| Compound | Symmetry | System | Functional | Remark | Surface IP [eV] |
|---|---|---|---|---|---|
| VMgCuO4(010) slab | Cmcm | - | r2SCAN | - | 5.87 |
| InGaSb2 | Pmc21 | (010) surface, 7.7 Å film | MS0 | - | 4.58 |
| WO(SO4)2 | P21/c | (110) surface, ending in 2 O (out of 3 O) over O, O (out of 3 O) and OS, from the bulk band edges | r2SCAN+rVV10 | - | 9.35 |
| BaNi2P2O8(01-12) slab | R-3 | outermost layer O, subsurface Ni, from the bulk band edges | r2SCAN+U | - | 6.90 |
| Ca3HfZr2N6 | C2/m | (11-2) surface, ending in 3 N over Ca3HfZr2, from the bulk band edges | HSE06 | - | 3.83 |
| IrIn2O6(100) slab | P4_2/mnm | outermost layer O, subsurface 2 O, from the bulk band edges | HSE06 | - | 8.64 |
| SrP3 | C2/m | (20-1) surface, ending in Sr over Sr and 6 P, from the bulk band edges | r2SCAN | - | 2.91 |
| Cd2GeP4(101) slab | Pnma | outermost layer 2 Cd, subsurface P, from the bulk band edges | HSE06 | - | 4.93 |
| Er2O2Se(0001) slab | P-3m1 | outermost layer O, subsurface Er, from the bulk band edges | HSE06 | 4f levels left out | 5.02 |
| Cs3AlO3 | P21/c | (100) surface, ending in Cs over O, from the bulk band edges | r2SCAN | - | 2.55 |
| YScO3 | R-3 | (01-12) surface, ending in O over O and Y, from the bulk band edges | HSE06 | - | 6.09 |
| Ba4Zr3S10 | I4/mmm | (100) surface, ending in Ba4Zr3S10 over Ba4Zr3S10, from the bulk band edges | HSE06 | - | 5.04 |